Computed values

BiSb2 (P-3m1) / r²SCAN+rVV10 / computed electronic band gap: 0.00 eV
La4PdO7 (C2/m), +1% uniaxial strain along [001], other dimensions held / DFT-HSE06 / computed electronic band gap: 2.20 eV
C2H6N10O2 (P-1), at 2 GPa / DFT (LDA) / computed electronic band gap: 3.08 eV
RhPt4In (C2/m) / DFT-HSE06 / computed electronic band gap: 0.00 eV